When orthorhombic NiCuIr₂ [No. 25] is calculated with r²SCAN, the cell volume (4 atoms) is 51.52 Å³.

When cubic GaAlLu₆N₂ [No. 225] is calculated with rMS-RPBEl (remark: doubtful: the cell isn't fully relaxed), the cell volume V (40 atoms) is 793.0 Å³.